CaEuPb<sub>2</sub> (P4/mmm, tetragonal)
functional: r²SCAN
N(E<sub>F</sub>): 0.41 per eV per atom

Ca<sub>2</sub>O<sub>6</sub>TaY (I4/m, tetragonal)
functional: r²SCAN
atomic volume: 13.4 Å³/atom

P<sub>2</sub>Se<sub>6</sub>Sn<sub>2</sub> (P2<sub>1</sub>/c, monoclinic)
functional: HSE06
computed smallest direct gap: 1.88 eV
experiment: band gap 1.73 eV (single crystal)

Cu<sub>2</sub>PdRhSc<sub>4</sub> (R-3m, rhombohedral)
functional: r²SCAN
occupation n_3d per Sc atom: 1.9
centre of gravity of the occupied Sc 3d states with respect to the Fermi energy: -2.20 eV
occupation n_4d per Rh atom: 8.4
centre of gravity of the occupied Rh 4d states with respect to the Fermi energy: -2.82 eV
occupation n_4d per Pd atom: 9.3
centre of gravity of the occupied Pd 4d states with respect to the Fermi energy: -3.74 eV

CoO<sub>8</sub>PbS<sub>2</sub> (C2/m, monoclinic)
functional: r2SCAN+U
density of states effective mass for electrons: 18 m_e
N<sub>C</sub> (300 K): 2e+21 cm^-3
separation between the lowest conduction band and the next one of the same spin: 0.74 eV
valence-band hole effective mass: 5.7 m_e
hole DOS effective mass: 6.0 m_e
effective density of states in the valence band at room temperature: 3.6e+20 cm^-3

Sr4Ru6O18F (I23)
functional: r²SCAN
V<sub>zz</sub> at the Sr nucleus: 5.16 ×10²¹ V/m²
strontium electric field gradient (EFG) asymmetry parameter: 0.00
abs(C<sub>Q</sub>) for Sr: 38.1 MHz
frequency of the uppermost Sr NQR line: 6.35 MHz
V<sub>zz</sub> at the Ru nucleus: -4.33 ×10²¹ V/m²
ruthenium electric field gradient (EFG) asymmetry parameter: 0.15

Mg2GaPN4 (Pc), temperature: 600, bands: hse06, carriers: electrons, doping: 19
functional: phonons at Γ and the response to a field (r2SCAN)
relative permittivity ε<sub>r</sub> (static, AMSET input): 8.6
effective polar phonon energy: 92 meV

MgCd4Se5 (I-4)
functional: r2SCAN + SOC
S (undoped, 900 K): -572 μV/K

IrNa<sub>2</sub>O<sub>6</sub>Tl<sub>2</sub> (C2/m, monoclinic)
functional: r²SCAN
V<sub>zz</sub> at the Na nucleus: -1.12 ×10²¹ V/m²
sodium electric field gradient (EFG) asymmetry parameter: 0.07
abs(C<sub>Q</sub>) for Na: 2.82 MHz
frequency of the uppermost Na NQR line: 1.41 MHz
V<sub>zz</sub> at the Tl nucleus: 23.2 ×10²¹ V/m²
thallium electric field gradient (EFG) asymmetry parameter: 0.10

CdZnGe2As4 (I-4)
functional: r²SCAN
atomic volume: 23.8 Å³/atom

GaLa<sub>6</sub>Ru<sub>2</sub> (C2/m, monoclinic)
functional: r²SCAN
N(E<sub>F</sub>): 0.95 per eV per atom

CoNi<sub>2</sub>Sb (P4/mmm, tetragonal)
functional: r²SCAN
elastic constant C<sub>11</sub>: 271 GPa
elastic constant C<sub>12</sub>: 144 GPa
elastic constant C<sub>13</sub>: 120 GPa
elastic constant C<sub>33</sub>: 305 GPa
elastic constant C<sub>44</sub>: 87.3 GPa
elastic constant C<sub>66</sub>: 111 GPa

P63/mmc AlTi4N3(0001) on I4/mmm MoSi2(110)
functional: r2SCAN+rVV10
interfacial work of separation: 4.98 J/m^2
shortest nearest-neighbour distance across the interface: 2.47 Å
work function difference (AlTi<sub>4</sub>N<sub>3</sub> minus MoSi<sub>2</sub>): 0.728 eV

AsBa<sub>2</sub>CdP (Cmc2<sub>1</sub>, orthorhombic)
functional: r2SCAN + SOC
energy separation between the VBM and the split-off band: 0.095 eV
spin splitting of the valence band: 0.00 meV
VB spin-splitting coefficient α: 0.07 eV Å
conduction-electron spin splitting: 0.00 meV

Ir<sub>4</sub>PbSn<sub>3</sub> (Imm2, orthorhombic)
functional: PBEsol
computed bandgap energy: 0.00 eV

Y5Al4 (C2/m), (100) surface, ending in Y over Al
functional: r²SCAN
specific surface energy: 1.05 J/m^2

Ag<sub>2</sub>BaHg<sub>2</sub>O<sub>4</sub> (P4/nbm, tetragonal), free holes
functional: r2SCAN + SOC
max. power factor/τ (T = 300 K): 5.8 ×10¹⁰ W/(m K² s)
max. power factor/τ (T = 600 K): 16 ×10¹⁰ W/(m K² s)
max. power factor/τ (T = 900 K): 26 ×10¹⁰ W/(m K² s)

AlAs<sub>8</sub>Ga<sub>7</sub> (F-43m, cubic)
functional: r²SCAN
vibrational free energy at 50 K: 35 meV/atom
vibrational free energy at 100 K: 31 meV/atom
vibrational free energy at 200 K: 14 meV/atom
vibrational free energy at 298 K: -14 meV/atom
vibrational free energy at 600 K: -141 meV/atom
vibrational free energy at 1000 K: -369 meV/atom

FeMo<sub>2</sub>Ni<sub>3</sub> (P6<sub>3</sub>/mmc, hexagonal)
functional: r²SCAN
V<sub>zz</sub> at the Ni nucleus: 0.79 ×10²¹ V/m²
nickel electric field gradient (EFG) asymmetry parameter: 0.95
abs(C<sub>Q</sub>) for Ni: 3.11 MHz
frequency of the uppermost Ni NQR line: 1.77 MHz

beta-GaS, +3% [11-20] uniaxial strain, lateral dimensions fixed
functional: rVV10
wavenumber of the lowest-lying optical phonon at the Brillouin zone centre (negative if imaginary): 21.48 cm-1

H<sub>8</sub>NaRb<sub>3</sub>Zn<sub>2</sub> (P-3m1, trigonal)
functional: r²SCAN
in-plane (ab) electron effective mass: 0.44 m_e
m<sub>e</sub>*[001]: 0.82 m_e

Na<sub>2</sub>O<sub>6</sub>PuTl (P2<sub>1</sub>/c, monoclinic)
functional: r²SCAN
computed smallest direct gap: 1.51 eV
computed band gap with SOC: 1.23 eV

B<sub>7</sub>Li<sub>3</sub>O<sub>12</sub> (P-1, triclinic)
functional: r2SCAN + SOC
spin splitting of the valence band: 0.00 meV
VB spin-splitting coefficient α: 0.00 eV Å
conduction-electron spin splitting: 0.00 meV
linear spin-splitting coefficient of the conduction band: 0.00 eV Å

Cl<sub>4</sub>PoRb<sub>2</sub> (I4/mmm, tetragonal)
functional: r2SCAN+rVV10
computed smallest direct gap: 2.38 eV
computed band gap with SOC: 2.56 eV
computed E<sub>g</sub>^dir (with SOC): 2.62 eV

AgF<sub>4</sub>Sr (C2/m, monoclinic)
functional: r²SCAN
total magnetic moment per atom: 0.00 Bohr magnetons per atom

BiCu3Cr4O12 (Im-3)
functional: r2SCAN+U
modulus of rigidity: 118 GPa
modulus of elasticity: 301 GPa
Poisson's ratio: 0.28
crystallographic density D<sub>x</sub>: 6.81 g/cm3
incompressibility K: 225 GPa
A^U: 0.05

RhRu<sub>5</sub>Ta<sub>4</sub> (C2/m, monoclinic)
functional: r²SCAN
computed band gap with SOC: 0.00 eV

Cr(110) on MoO3(100) (molybdite structure)
functional: r2SCAN+rVV10
remark: this method failed its lab check
interfacial work of separation: 2.68 J/m^2
W<sub>adh</sub> (upper limit 2 × metal surface energy): 2.68 J/m^2
contact angle θ: 98 deg

BiMgPd<sub>2</sub> (Fm-3m, cubic)
functional: r²SCAN
elastic constant C<sub>11</sub>: 121 GPa
elastic constant C<sub>12</sub>: 95.6 GPa
elastic constant C<sub>44</sub>: 34.0 GPa

Mg<sub>3</sub>O<sub>6</sub>W (P2<sub>1</sub>/c, monoclinic), free holes
functional: HSE06 + SOC
max. power factor/τ (T = 300 K): 14 ×10¹⁰ W/(m K² s)
max. power factor/τ (T = 600 K): 26 ×10¹⁰ W/(m K² s)
max. power factor/τ (T = 900 K): 30 ×10¹⁰ W/(m K² s)

SSe<sub>2</sub>Te<sub>3</sub>Zr<sub>3</sub> (P3m1, trigonal)
functional: rMS-RPBEl
computed bandgap energy: 0.00 eV

chalcopyrite AlCuSe<sub>2</sub>
functional: strained cells' levels (r2SCAN, without spin-orbit coupling)
hole deformation potential: 0.7 eV